Rb3CaMn2Br9 (rubidium calcium manganese bromide) (space group P-3m1) | r²SCAN+U+rVV10 | zz component of the Ca electric-field-gradient tensor in its principal axis system -0.171 ×10²¹ V/m² | ηQ(Ca) 0.00 | magnitude of e²qQ/h at the Ca site 0.168 MHz | highest NQR transition frequency for Ca 0.036 MHz | zz component of the Mn electric-field-gradient tensor in its principal axis system 0.086 ×10²¹ V/m² | ηQ(Mn) 0.00
intermetallic Hf5Zn (space group P4/mmm) | r2SCAN | zz component of the Zn electric-field-gradient tensor in its principal axis system -1.69 ×10²¹ V/m² | ηQ(Zn) 0.00 | magnitude of e²qQ/h at the Zn site 4.97 MHz | highest NQR transition frequency for Zn 1.49 MHz
intermetallic MgPd4Sn5 (space group C2/m) | r2SCAN | zz component of the Mg electric-field-gradient tensor in its principal axis system 2.21 ×10²¹ V/m² | ηQ(Mg) 0.08 | magnitude of e²qQ/h at the Mg site 10.6 MHz | highest NQR transition frequency for Mg 3.18 MHz
NaSrHoBr6 (sodium strontium holmium bromide) (space group P-31c) | r²SCAN+rVV10 | zz component of the Na electric-field-gradient tensor in its principal axis system 0.094 ×10²¹ V/m² | ηQ(Na) 0.00 | magnitude of e²qQ/h at the Na site 0.236 MHz | highest NQR transition frequency for Na 0.118 MHz | zz component of the Sr electric-field-gradient tensor in its principal axis system 1.99 ×10²¹ V/m² | ηQ(Sr) 0.00
KFeZrSe3 (potassium iron zirconium selenide) (space group P2_1/m) | r²SCAN+rVV10 | zz component of the Zr electric-field-gradient tensor in its principal axis system 1.66 ×10²¹ V/m² | ηQ(Zr) 0.22 | magnitude of e²qQ/h at the Zr site 7.08 MHz | highest NQR transition frequency for Zr 2.10 MHz
intermetallic VWCr3 (space group Cmcm) | r2SCAN | zz component of the V electric-field-gradient tensor in its principal axis system 0.45 ×10²¹ V/m² | ηQ(V) 0.07 | magnitude of e²qQ/h at the V site 0.566 MHz | highest NQR transition frequency for V 0.121 MHz | zz component of the W electric-field-gradient tensor in its principal axis system 1.88 ×10²¹ V/m² | ηQ(W) 0.14
Hf4C2Bi (space group R-3m) | r2SCAN | zz component of the C electric-field-gradient tensor in its principal axis system 0.13 ×10²¹ V/m² | ηQ(C) 0.00 | zz component of the Bi electric-field-gradient tensor in its principal axis system -47.8 ×10²¹ V/m² | ηQ(Bi) 0.00 | magnitude of e²qQ/h at the Bi site 488 MHz | highest NQR transition frequency for Bi 81.3 MHz
Sr4AsS2 (space group Cmcm) | r²SCAN+rVV10 | zz component of the As electric-field-gradient tensor in its principal axis system -9.65 ×10²¹ V/m² | ηQ(As) 0.88 | magnitude of e²qQ/h at the As site 72.6 MHz | highest NQR transition frequency for As 40.7 MHz | zz component of the S electric-field-gradient tensor in its principal axis system 0.45 ×10²¹ V/m² | ηQ(S) 0.54
intermetallic Mg7Pd2In2 (space group Immm) | r2SCAN | zz component of the Pd electric-field-gradient tensor in its principal axis system -1.40 ×10²¹ V/m² | ηQ(Pd) 0.43 | magnitude of e²qQ/h at the Pd site 22.3 MHz | highest NQR transition frequency for Pd 6.47 MHz | zz component of the In electric-field-gradient tensor in its principal axis system -4.76 ×10²¹ V/m² | ηQ(In) 0.42
Ca2LaN (calcium lanthanum nitride) (space group P4/nmm) | r²SCAN+rVV10 | zz component of the La electric-field-gradient tensor in its principal axis system 14.1 ×10²¹ V/m² | ηQ(La) 0.00 | magnitude of e²qQ/h at the La site 70.1 MHz | highest NQR transition frequency for La 15.0 MHz
LiIn2VCl5 (lithium indium vanadium chloride) (space group Cmc2_1) | r²SCAN+U+rVV10 | zz component of the Li electric-field-gradient tensor in its principal axis system 0.089 ×10²¹ V/m² | ηQ(Li) 0.76 | magnitude of e²qQ/h at the Li site 0.086 MHz | highest NQR transition frequency for Li 0.047 MHz | zz component of the V electric-field-gradient tensor in its principal axis system 0.70 ×10²¹ V/m² | ηQ(V) 0.10
Na2Y3(TeO3)4Cl3 (space group C2/c) | r2SCAN | zz component of the Na electric-field-gradient tensor in its principal axis system -1.20 ×10²¹ V/m² | ηQ(Na) 0.95 | magnitude of e²qQ/h at the Na site 3.02 MHz | highest NQR transition frequency for Na 1.72 MHz
C18H12CuN6S4 (space group P-1) | r²SCAN+rVV10 | zz component of the Cu electric-field-gradient tensor in its principal axis system 3.47 ×10²¹ V/m² | ηQ(Cu) 0.20 | magnitude of e²qQ/h at the Cu site 18.5 MHz | highest NQR transition frequency for Cu 9.30 MHz
Cs2MnBr4 (space group Pnma) | r²SCAN+U+rVV10 | zz component of the Mn electric-field-gradient tensor in its principal axis system 0.84 ×10²¹ V/m² | ηQ(Mn) 0.76 | magnitude of e²qQ/h at the Mn site 6.71 MHz | highest NQR transition frequency for Mn 1.85 MHz
GaSnBr3 (space group R3c) | r²SCAN+rVV10 | zz component of the Br electric-field-gradient tensor in its principal axis system 19.3 ×10²¹ V/m² | ηQ(Br) 0.39 | magnitude of e²qQ/h at the Br site 144 MHz | highest NQR transition frequency for Br 73.8 MHz
Sc2HfIr3Ge3 (scandium hafnium iridium germanide) (space group Amm2) | r2SCAN | zz component of the Sc electric-field-gradient tensor in its principal axis system -0.93 ×10²¹ V/m² | ηQ(Sc) 0.36 | magnitude of e²qQ/h at the Sc site 4.93 MHz | highest NQR transition frequency for Sc 1.04 MHz
intermetallic Gd3Ag2Al7 (space group R-3m) | r2SCAN | zz component of the Ag electric-field-gradient tensor in its principal axis system -2.94 ×10²¹ V/m² | ηQ(Ag) 0.00
PtTeBr2 (space group P-1) | r²SCAN+rVV10 | zz component of the Te electric-field-gradient tensor in its principal axis system 49.9 ×10²¹ V/m² | ηQ(Te) 0.37
Sr2SiSe2S2 (space group P2_1/m) | r²SCAN+rVV10 | zz component of the Si electric-field-gradient tensor in its principal axis system 0.27 ×10²¹ V/m² | ηQ(Si) 0.80 | zz component of the Se electric-field-gradient tensor in its principal axis system 23.0 ×10²¹ V/m² | ηQ(Se) 0.08
C3H9Cl3GaOP (space group Cc) | r²SCAN+rVV10 | zz component of the O electric-field-gradient tensor in its principal axis system 12.1 ×10²¹ V/m² | ηQ(O) 0.24 | magnitude of e²qQ/h at the O site 7.50 MHz | highest NQR transition frequency for O 2.22 MHz
Bi2ScIrO8 (bismuth scandium iridium oxide) (space group Cmmm) | r2SCAN | zz component of the Bi electric-field-gradient tensor in its principal axis system 13.3 ×10²¹ V/m² | magnitude of e²qQ/h at the Bi site 136 MHz | highest NQR transition frequency for Bi 22.7 MHz | zz component of the Sc electric-field-gradient tensor in its principal axis system 5.89 ×10²¹ V/m² | ηQ(Sc) 0.14
Ca2PaNpO8 (calcium protactinium neptunium oxide) (space group P2/m) | r2SCAN | zz component of the Np electric-field-gradient tensor in its principal axis system -66.3 ×10²¹ V/m² | ηQ(Np) 0.42
RbAgThS3 (rubidium silver thorium sulfide) (space group Cmcm) | r²SCAN+rVV10 | zz component of the Rb electric-field-gradient tensor in its principal axis system 1.57 ×10²¹ V/m² | ηQ(Rb) 0.04 | magnitude of e²qQ/h at the Rb site 5.06 MHz | highest NQR transition frequency for Rb 2.53 MHz | zz component of the Ag electric-field-gradient tensor in its principal axis system -4.08 ×10²¹ V/m² | ηQ(Ag) 0.19
YIrSi (space group Pnma) | r2SCAN | zz component of the Y electric-field-gradient tensor in its principal axis system -2.92 ×10²¹ V/m² | ηQ(Y) 0.66 | zz component of the Si electric-field-gradient tensor in its principal axis system 1.86 ×10²¹ V/m² | ηQ(Si) 0.12